DFT results

Compound, Space group, System, Theory, Remark, Result
BaScPd₂Ga₂, #164, "(0001) surface, a half layer of Ba termination above PdGa", r²SCAN, -, surface energy 0.80 J/m²
TbInO₃, #185, -, r²SCAN, -, largest longitudinal e 0.01 C/m²; largest longitudinal d 0.2 pC/N; largest shear d 0.3 pC/N; size of hydrostatic d 0.2 pC/N; largest longitudinal g 1.9 mV m/N; largest thickness coupling k2 0.0 %
Ru₄InSb₁₂, #204, -, r²SCAN, -, field gradient's asymmetry (Sb) 0.46; quadrupole coupling size (Sb) 265 MHz; highest NQR line (Sb) 76.6 MHz
La₆ZnIn₅, #65, -, r²SCAN, -, nearest neighbours (La–Zn) 3.34 Å; nearest neighbours (La–In) 3.37 Å
Sn₈GeSi₇, #81, -, r²SCAN, -, formation energy 0.13 eV per atom
TaIrP, #62, -, r²SCAN, -, volume 14.4 Å³ per atom
Ca3Zr3WN8, R-3m, -, r²SCAN, -, mean Bader basin volume (Ca) 11.9 Å³; mean Bader basin volume (Zr) 10.9 Å³; mean Bader basin volume (W) 9.8 Å³; mean Bader basin volume (N) 15.6 Å³
MnIr₃, #221, -, r²SCAN, -, net magnetic moment 0.58 μB per atom
Rb₂MnSnSe₄, #70, -, r2SCAN+rVV10, -, mean Bader charge (Rb) 0.83 e; mean Bader charge (Mn) 1.07 e; mean Bader charge (Sn) 1.18 e; mean Bader charge (Se) -0.98 e
HfZrO₄, #7, "Va_O-Va_Hf, ordered alloy phase", HSE06, v_Hf can rearrange into a lower defect, binding energy (positive if they attract) (Fermi level at mid-gap) 2.99 eV
KAsTe₃, #71, -, r²SCAN, -, volume 36.0 Å³ per atom
OsSi₂, #12, (110) surface, r²SCAN, -, work function 5.00 eV
Cs₃Br₂Cl, #71, -, HSE06, -, calculated least direct gap 5.63 eV; calculated band gap with spin-orbit coupling 5.49 eV; calculated least direct gap with spin-orbit coupling 5.49 eV
NaLa₂FeO₆, #148, -, r²SCAN, -, formation energy -2.67 eV per atom
CoNi₂InSb, #187, uniaxial strain ∥ [11̄00]: +1.5%, PBEsol+DMFT, -, calculated band gap 0.00 eV
Ce2I3Cl2, C2/m, -, HSE06, -, sizes of the largest moments within atomic spheres (Ce) 1.25 μB